[r2SCAN] TiIrPtAl (space group I-4m2): interband ε2 (3 eV) = 26, interband ε2 (5 eV) = 9.5
[r2SCAN] TaVP4 (space group Cm): interband ε2 (3 eV) = 19, interband ε2 (5 eV) = 18
[r2SCAN] Ba4PdPt3 (space group Pmm2): interband ε2 (3 eV) = 13, interband ε2 (5 eV) = 5.2
[r2SCAN] Nb2Pd8Ga (space group Immm): interband ε2 (3 eV) = 23, interband ε2 (5 eV) = 7.5
[r2SCAN] NaTl (space group P63/mmc): interband ε2 (3 eV) = 7.5, interband ε2 (5 eV) = 2.6
[r2SCAN] BaRuIn2Ga (space group P4/mmm): interband ε2 (0.5 eV) = 0.73, interband ε2 (0.75 eV) = 4.2, interband ε2 (1 eV) = 9.4, interband ε2 (1.25 eV) = 10, interband ε2 (1.5 eV) = 12, interband ε2 (2 eV) = 20
[r2SCAN] Sc2HfRu3 (space group P-3m1): interband ε2 (0.5 eV) = 40, interband ε2 (0.75 eV) = 15, interband ε2 (1 eV) = 5.6, interband ε2 (1.25 eV) = 3.9, interband ε2 (1.5 eV) = 9.0, interband ε2 (2 eV) = 14
[r2SCAN] Sc8PTe3S3 (space group R-3m): interband ε2 (0.5 eV) = 62, interband ε2 (0.75 eV) = 31, interband ε2 (1 eV) = 19, interband ε2 (1.25 eV) = 12, interband ε2 (1.5 eV) = 11, interband ε2 (2 eV) = 11
[r2SCAN] TaNb2Rh (space group P42/mmc): interband ε2 (0.5 eV) = 93, interband ε2 (0.75 eV) = 77, interband ε2 (1 eV) = 57, interband ε2 (1.25 eV) = 53, interband ε2 (1.5 eV) = 52, interband ε2 (2 eV) = 37
[r2SCAN] VMoNi6 (space group Pmm2): interband ε2 (0.5 eV) = 42, interband ε2 (0.75 eV) = 41, interband ε2 (1 eV) = 52, interband ε2 (1.25 eV) = 49, interband ε2 (1.5 eV) = 46, interband ε2 (2 eV) = 48
[r2SCAN] MgPd2Sb (space group P63/mmc): interband ε2 (0.5 eV) = 17, interband ε2 (0.75 eV) = 13, interband ε2 (1 eV) = 13, interband ε2 (1.25 eV) = 14, interband ε2 (1.5 eV) = 14, interband ε2 (2 eV) = 17
[r²SCAN+rVV10] MgPt3O8 (space group R-3m): interband ε2 (3 eV) = 2.6, interband ε2 (5 eV) = 10
[r2SCAN] Cu3ZrSe4 (space group P-43m): interband ε2 (0.5 eV) = 12, interband ε2 (0.75 eV) = 4.0, interband ε2 (1 eV) = 2.6, interband ε2 (1.25 eV) = 2.6, interband ε2 (1.5 eV) = 1.3, interband ε2 (2 eV) = 1.4
[r2SCAN] V6PtIn (space group Pm-3): interband ε2 (3 eV) = 18, interband ε2 (5 eV) = 8.7
[r2SCAN] Sc2Rh5InSi2 (space group P4/mbm): interband ε2 (0.5 eV) = 50, interband ε2 (0.75 eV) = 37, interband ε2 (1 eV) = 30, interband ε2 (1.25 eV) = 26, interband ε2 (1.5 eV) = 20, interband ε2 (2 eV) = 18
[r²SCAN+rVV10] Au2BiSb2 (space group R-3m): interband ε2 (0.5 eV) = 81, interband ε2 (0.75 eV) = 49, interband ε2 (1 eV) = 30, interband ε2 (1.25 eV) = 26, interband ε2 (1.5 eV) = 24, interband ε2 (2 eV) = 21
[r2SCAN] Ni5SiB (space group P4/mmm): interband ε2 (3 eV) = 11, interband ε2 (5 eV) = 7.0
[r2SCAN] TaRu6In5 (space group Cmmm): interband ε2 (0.5 eV) = 44, interband ε2 (0.75 eV) = 21, interband ε2 (1 eV) = 14, interband ε2 (1.25 eV) = 11, interband ε2 (1.5 eV) = 11, interband ε2 (2 eV) = 17
[r²SCAN+rVV10] Ge4SbTe5 (space group Immm): interband ε2 (3 eV) = 8.7, interband ε2 (5 eV) = 1.3
[r2SCAN] TiIrGa5 (space group P4/mmm): interband ε2 (3 eV) = 15, interband ε2 (5 eV) = 11
[r²SCAN+rVV10] Ca2LaIr (space group Cmcm): interband ε2 (3 eV) = 11, interband ε2 (5 eV) = 4.9
[r2SCAN] Y2MgAg2 (space group P4/mbm): interband ε2 (0.5 eV) = 65, interband ε2 (0.75 eV) = 43, interband ε2 (1 eV) = 34, interband ε2 (1.25 eV) = 24, interband ε2 (1.5 eV) = 14, interband ε2 (2 eV) = 12
[r²SCAN+rVV10] Sr3Hg2Sb4 (space group C2/m): interband ε2 (0.5 eV) = 6.0, interband ε2 (0.75 eV) = 5.5, interband ε2 (1 eV) = 7.1, interband ε2 (1.25 eV) = 6.7, interband ε2 (1.5 eV) = 8.2, interband ε2 (2 eV) = 15
[r2SCAN] Hf2ZrCo (space group Pnma): interband ε2 (0.5 eV) = 81, interband ε2 (0.75 eV) = 55, interband ε2 (1 eV) = 44, interband ε2 (1.25 eV) = 38, interband ε2 (1.5 eV) = 32, interband ε2 (2 eV) = 23
[r2SCAN] BaPt2GaSi (space group P4/nmm): interband ε2 (0.5 eV) = 76, interband ε2 (0.75 eV) = 48, interband ε2 (1 eV) = 36, interband ε2 (1.25 eV) = 27, interband ε2 (1.5 eV) = 17, interband ε2 (2 eV) = 12
[r²SCAN+rVV10] Sn2Se2S (space group Cmc21): interband ε2 (0.5 eV) = 25, interband ε2 (0.75 eV) = 23, interband ε2 (1 eV) = 17, interband ε2 (1.25 eV) = 9.6, interband ε2 (1.5 eV) = 6.4, interband ε2 (2 eV) = 7.2
[r2SCAN] Ti2GaAl6 (space group C2/m): interband ε2 (3 eV) = 21, interband ε2 (5 eV) = 13
[r2SCAN] NpFe2Si2 (space group I4/mmm): interband ε2 (0.5 eV) = 61, interband ε2 (0.75 eV) = 46, interband ε2 (1 eV) = 35, interband ε2 (1.25 eV) = 25, interband ε2 (1.5 eV) = 23, interband ε2 (2 eV) = 17
[r2SCAN] Sr2Pt3AuZn4 (space group P-4m2): interband ε2 (0.5 eV) = 70, interband ε2 (0.75 eV) = 41, interband ε2 (1 eV) = 38, interband ε2 (1.25 eV) = 29, interband ε2 (1.5 eV) = 24, interband ε2 (2 eV) = 16
[r2SCAN] Rh6Ir2Cu (space group C2/m): interband ε2 (3 eV) = 17, interband ε2 (5 eV) = 4.5
[r2SCAN] TiW5 (space group Cmmm): interband ε2 (3 eV) = 19, interband ε2 (5 eV) = 20
[r2SCAN] La2Pd4GeAs3 (space group P-4m2): interband ε2 (3 eV) = 11, interband ε2 (5 eV) = 7.5